Calculated properties

K2US4 [I4/mmm]; r²SCAN; calculated Kane energy EP of the lowest direct interband transition: 0.00 eV
tetragonal Ba2YCu3O6 [P4/mmm], (101) surface, ending in CuO over Ba; r²SCAN; tensile surface stress τ averaged over in-plane directions: 1.6 N/m